Compound, Symmetry, System, Functional, Average isomer shift relative to CaSnO3 or SnO2 [mm/s]
YZn2Sn2, Cmcm, 119Sn Mössbauer spectrum, r²SCAN, 2.18
Ba2InGa3Sn4, P-4m2, 119Sn Mössbauer spectrum, r²SCAN, 2.18
Mg2InSn3, Cmmm, 119Sn Mössbauer spectrum, r²SCAN, 2.58
La3Cu2Sn4, C2/m, 119Sn Mössbauer spectrum, r²SCAN, 1.80
Sr3Pt2Sn2, Pbcm, 119Sn Mössbauer spectrum, r²SCAN, 1.75
La4NiSn2, P2_1/m, 119Sn Mössbauer spectrum, r²SCAN, 1.87
In15Sn4Bi, P4/mmm, 119Sn Mössbauer spectrum, r²SCAN, 2.83
RaSn5Br12, C2/m, 119Sn Mössbauer spectrum, r2SCAN+rVV10, 4.26